Ca2MnInO5 [P21] was studied in r2SCAN+U, where its constant-volume specific heat capacity at 298 K equals 0.551 J g⁻¹ K⁻¹.
the InGaP2 (100) [zincblende (110)]/SiGe (110) heterointerface was studied in r2SCAN+rVV10 (remark: not checked against measurements), where its valence-band edge of InGaP2 above that of SiGe equals -0.58 eV and its conduction-band edge of InGaP2 above that of SiGe equals 0.12 eV.
Within HSE06 hybrid DFT, a rock salt calcium monosulfide(100) slab (terminated by CaS over CaS, from the bulk band edges) is found to have an E_vac − E_VBM of 5.40 eV.
C10H13Cl2NO4 [No. 2] was studied in r2SCAN+rVV10, where its me* (DOS) equals 9.8 m0, its CB effective density of states at 300 K equals 7.7e+20 cm^-3, its energy separation between the two lowest conduction bands equals 0.01 eV, its mh* equals 5.1 m0, its valence band DOS mass equals 4.9 m0 and its valence-band effective DOS at 300 K equals 2.8e+20 cm^-3.